Formula  Symmetry  Method  Result
Cr2VO5  I41/amd, No. 141  r²SCAN+U  average self-force constant of Cr 333 N/m; average self-force constant of V 572 N/m; average self-force constant of O 243 N/m
4H-PbI2  -  r²SCAN+rVV10  average self-force constant of Pb 53 N/m; average self-force constant of I 40 N/m
BaY2MnS5  I4/mcm, No. 140  r2SCAN  average self-force constant of Ba 54 N/m; average self-force constant of Y 104 N/m; average self-force constant of Mn 141 N/m; average self-force constant of S 103 N/m
MnSbSe2Br  Pnma, No. 62  r²SCAN+rVV10  average self-force constant of Mn 66 N/m; average self-force constant of Sb 104 N/m; average self-force constant of Se 99 N/m; average self-force constant of Br 56 N/m
Si2Te3  P-31m  r²SCAN+rVV10  average self-force constant of Si 135 N/m; average self-force constant of Te 93 N/m
MgGa2SiAs4  I-42m, No. 121  r2SCAN  average self-force constant of Mg 109 N/m; average self-force constant of Ga 139 N/m; average self-force constant of Si 211 N/m; average self-force constant of As 170 N/m